- CuGa2AsTe2 in I-4m2, Cu vacancy, in the growth that favours it most: r2SCAN+rVV10 with HSE06 band edges formation energy (charge 0, Fermi level at VBM) 0.25 eV, formation energy (charge -1, Fermi level at VBM) 0.28 eV
- gamma-BiB3O6, V_O defect, 4e position (0.19, 0.53, 0.32), grown under conditions most conducive to this defect: r2SCAN with HSE06 band edges (remark: further charges may be stable) formation energy (charge +2, Fermi level at VBM) -4.20 eV, formation energy (charge +1, Fermi level at VBM) -0.39 eV, formation energy (charge 0, Fermi level at VBM) 3.15 eV
- monoclinic Ag2 Ge1 Hg1 Se1 Te3 in Cm, V_Se defect, at the allowed chemical potentials that minimize its formation energy: r2SCAN+rVV10 with HSE06 band edges (remark: further charges may be stable) formation energy (charge 0, Fermi level at VBM) 1.26 eV
- trigonal Cu2 In1 O4 Sc1 in P-3m1, H_i defect, at the allowed chemical potentials that minimize its formation energy: r2SCAN with HSE06 band edges formation energy (charge +1, Fermi level at VBM) 0.56 eV, formation energy (charge 0, Fermi level at VBM) 1.69 eV, formation energy (charge -1, Fermi level at VBM) 3.87 eV